| Compound | Symmetry | Method | Result |
|---|---|---|---|
| monoclinic Sr2PaVS6 | #14 | r2SCAN | sizes of spin moments (with spin-orbit coupling, V) 1.70 μB; net spin moment (with spin-orbit coupling) 2.00 μB per formula unit |
| Pm-3m Ca3PN(110) on Aea2 Si2CN4(100) | - | r2SCAN+rVV10 | work of separation 2.13 J/m²; shortest distance across 1.68 Å; interface dipole -2.34 eV |